First-principles data

Formula, Symmetry, Theory, Result
Ruddlesden–Popper SrLa2Fe2O7, "I4/mmm, No. 139", r²SCAN+U shifted to the HSE06 gap, onset of direct absorption at 1 per μm 3.95 eV; calculated onset above band gap 0.22 eV; onset of direct absorption at 10 per μm 4.13 eV; direct absorption at 589 nm 0.00 per μm; efficiency of an ideal solar cell 0.5 μm thick by direct absorption 0.1 %
Rb2Na2Se, R-3m, r²SCAN, volume 44.8 Å³/atom
Ti6PtGa5, Immm, r²SCAN, "electrons per atom (filled shells, Ga 4p) 2.5; band centre from the Fermi level (filled shells, Ga 4p) -3.21 eV"
Al2SiS, "I-42d, No. 122", r²SCAN, largest Pockels coefficient 1.82 pm/V; largest n3r 46.0 pm/V; largest n3r over the permittivity along the field 3.84 pm/V
Be2TeSe, "I-42d, No. 122", r²SCAN, refractive indices for light polarised (across c) 2.513; refractive indices for light polarised (along c) 2.517
Sr2LaTaO6, "P21/c, No. 14", r²SCAN, electron density of states mass 0.94 m_e; effective density of conduction states at 300 K 2.3e+19 per cm³; distance to the next conduction band 0.12 eV; hole mass 5.7 m_e; hole density of states mass 12 m_e; effective density of valence states at 300 K 1e+21 per cm³
ZrVSi2O7, "C2, No. 5", LDA, net magnetic moment 0.27 μB/atom
gamma-Zr(H2PO4)(PO4)·2H2O, -, r²SCAN+rVV10, mean electron effective mass 5.40 m_e